PbS3 (space group P21/m) / r2SCAN+rVV10 / ρ_calc 4.95 g/cm³ / energy relative to competing phases 84 meV atom⁻¹ / cohesive energy 3.33 eV atom⁻¹
Co72Ta12Fe5B11 metallic glass / DFT-r2SCAN (remark: a learned potential made the glass) / density d 10.2 g/cm³
SnWSe2Te2 (space group P3m1) / r2SCAN+rVV10 / ρ_calc 7.684 g/cm³ / avg. NN distance r_NN 2.736 angstrom / cell parameter a 3.536 angstrom / unit-cell parameter c 14.29 angstrom / ⟨d⟩ from the Sn site to its 6 NNs 2.938 angstrom
Sm4Cd2PdPtO12 (space group P-1) / HSEsol / ρ_calc 8.78 g/cm³ / energy relative to competing phases 11 meV atom⁻¹
amorphous Si50Na35K15 oxide / r2SCAN+rVV10 (remark: a learned potential made the glass) / volumetric mass density 2.369 g/cm³ / elastic modulus (E) 44.1 GPa / average cation coordination number 4.67 / mean nearest-neighbour bond distance 2.152 angstrom / formation energy per atom (E_form) -2.69 eV atom⁻¹
Sn2Te5 (space group R3m) / rev-vdW-DF2 / ρ_calc 6.39 g/cm³ / energy relative to competing phases 29 meV atom⁻¹ / total DOS at the Fermi energy 0.09 per eV per atom
PbTcO3 (space group C2/c) / DFT-r2SCAN / ρ_calc 9.03 g/cm³ / energy relative to competing phases 33 meV atom⁻¹ / cohesive energy 5.00 eV atom⁻¹
amorphous Zn57Ga25Sn18 oxide / r2SCAN+rVV10 (remark: a learned potential made the glass) / volumetric mass density 5.682 g/cm³ / elastic modulus (E) 100.176 GPa / average cation coordination number 4.605 / mean nearest-neighbour bond distance 1.985 angstrom / formation energy per atom (E_form) -1.715 eV atom⁻¹
Sr2Rh5B4 (space group Fmmm) / DFT-r2SCAN / ρ_calc 7.76 g/cm³ / energy relative to competing phases 1 meV atom⁻¹ / cohesive energy 5.69 eV atom⁻¹ / total DOS at the Fermi energy 0.41 per eV per atom
ZrTc (space group Pm-3m) / DFT-r2SCAN / ρ_calc 8.92 g/cm³ / energy relative to competing phases -46 meV atom⁻¹ / cohesive energy 6.37 eV atom⁻¹ / total DOS at the Fermi energy 0.90 per eV per atom
Hf3SnO8 (space group P2/c) / DFT-r2SCAN / ρ_calc 8.91 g/cm³ / energy relative to competing phases 31 meV atom⁻¹ / cohesive energy 7.06 eV atom⁻¹
BaAu4SnSb2 (space group P4/mmm) / r2SCAN+rVV10 / ρ_calc 10.7 g/cm³
Tl2NiGeO5 (space group P-1) / r2SCAN+U / ρ_calc 7.50 g/cm³ / energy relative to competing phases 105 meV atom⁻¹
Sr2TiRuO6 (space group C2/m) / DFT-r2SCAN / ρ_calc 5.82 g/cm³ / energy relative to competing phases -8 meV atom⁻¹ / cohesive energy 5.93 eV atom⁻¹ / total DOS at the Fermi energy 0.20 per eV per atom
HfFeIr2Co2Al2 (space group P-4m2) / DFT-PBEsol / ρ_calc 12.19 g/cm³ / avg. NN distance r_NN 2.559 angstrom / cell parameter a 4.227 angstrom / unit-cell parameter c 6.031 angstrom / average distance d_avg from Al to the 12 nearest atoms 2.728 angstrom
Pt10Au3Hg2B2 (space group P31m) / DFT (LDA) / ρ_calc 19.63 g/cm³ / energy relative to competing phases 48 meV atom⁻¹ / total DOS at the Fermi energy 0.48 per eV per atom
amorphous 24.2Al2O3·46ZnO·29.8SiO2 / r2SCAN+rVV10 (remark: a learned potential made the glass) / volumetric mass density 3.636 g/cm³ / elastic modulus (E) 104.473 GPa / average cation coordination number 4.252 / mean nearest-neighbour bond distance 1.828 angstrom / formation energy per atom (E_form) -2.640 eV atom⁻¹
Sm3ErO6 (space group R-3) / DFT-r2SCAN / ρ_calc 7.50 g/cm³ / energy relative to competing phases 0 meV atom⁻¹
amorphous Nb64Ti36 oxide / r2SCAN+rVV10 (remark: a learned potential made the glass) / volumetric mass density 4.286 g/cm³ / elastic modulus (E) 87.228 GPa / average cation coordination number 5.663 / mean nearest-neighbour bond distance 1.959 angstrom / formation energy per atom (E_form) -2.988 eV atom⁻¹
Pd2ZrGa (space group Fm-3m) / DFT-r2SCAN / ρ_calc 9.41 g/cm³ / energy relative to competing phases 52 meV atom⁻¹ / cohesive energy 4.92 eV atom⁻¹ / total DOS at the Fermi energy 0.65 per eV per atom
MnFe14Ge (space group Cmmm) / DFT-r2SCAN / ρ_calc 7.92 g/cm³
Li2Ca2MgSn2Te6 (space group R-3m) / DFT-r2SCAN / ρ_calc 4.87 g/cm³ / energy relative to competing phases 42 meV atom⁻¹ / cohesive energy 3.32 eV atom⁻¹
TaWSi4 (space group P4/mmm) / DFT-r2SCAN / ρ_calc 9.48 g/cm³ / cohesive energy 6.11 eV atom⁻¹ / total DOS at the Fermi energy 0.179 per eV per atom
Sc4Ni3Si (space group Pmm2) / DFT-r2SCAN / ρ_calc 4.72 g/cm³ / energy relative to competing phases 53 meV atom⁻¹ / cohesive energy 4.89 eV atom⁻¹ / total DOS at the Fermi energy 0.89 per eV per atom